Calculated properties

## Zr6Se3S [Amm2]
HSE06+D3(BJ) results
unit cell volume: 391.7 Å³
number of formula units Z: 2
volume per atom: 19.59 Å³

## PtP<sub>2</sub>O<sub>6</sub> [Pmna]
r²SCAN results
volume of the conventional unit cell: 245.0 Å³
number of atoms in the cell: 18